DFT results

Within WC, tetragonal LuYLi2S4 (space group I-4m2, #119) is found to have a V/N of 19.4 Å^3/atom.

monoclinic Zn2Ba2P2O (space group C2/m, #12) was studied in r2SCAN, where its band center of the strongest IR absorption equals 174 cm^-1, its IR intensity of the most intense mode equals 1151 km/mol, its total IR intensity equals 4489 km/mol and its highest polar longitudinal optical phonon frequency equals 448 cm^-1.

Cd on Mg's site in MgCdTe2 (space group P-4m2) (in the growth that favours it most) was studied in r2SCAN+rVV10 with HSE06 band edges, where its energy of formation for net charge +2 with the electron chemical potential at the VBM equals 0.81 eV and its energy of formation for net charge 0 with the electron chemical potential at the VBM equals 0.01 eV.

the single-layer MoS2/a-InTaO4 interface was studied in r2SCAN with hybrid band edges (remark: a learned potential made the glass; this method failed its lab check), where its conduction-edge offset (InTaO4 minus MoS2) equals 0.655 eV and its valence-edge offset (barrier for holes from MoS2 into InTaO4) equals 1.969 eV.

monoclinic Cd4GeSiO8 (space group P2/m, #10) (lattice fixed to that of Cd4SnSiO8) was studied in HSE06, where its calculated band gap equals 2.04 eV.

triclinic K2Fe2Si2O9 (space group P-1, #2) was studied in r2SCAN, where its ΔE_f equals -2.12 eV per atom.

Within r2SCAN, Ni2NbAl (space group P63/mmc) is found to have a colour parameter L* of 81, a CIELAB a* of -1, a b* (CIELAB color) of 4 and a colour coordinate C* (CIELAB) of 4.

trigonal MgAs2O6 (space group P-31m, #162) (uniaxial ε_[11-20] = -2.4%, ε_⊥ = 0) was studied in DD-r2SCANH, where its calculated smallest direct gap equals 7.661 eV.

rhombohedral YI2 (space group R3m, #160) was studied in HSE06, where its calculated lowest direct bandgap equals 0.94 eV and its calculated fundamental gap including spin–orbit effects equals 0.91 eV.

Within MS-PBEl, trigonal AlGa3N2P2 (space group P3m1, #156) is found to have a calculated band gap of 0.00 eV.

Within r2SCAN, tetragonal NiCoSi4 (space group P4/mmm, #123) is found to have an intrinsic resistivity at 300 K of 6.3 μΩ-cm.

trigonal Ni2LuMgP2 (space group P-3m1, #164) was studied in PBEsol+DMFT, where its largest lasting magnetic moment of any d shell in the paramagnetic regime equals 0.042 μB, its highest instantaneous on-site magnetic moment of the d electrons equals 0.938 μB and its quasiparticle mass renormalization equals 1.165.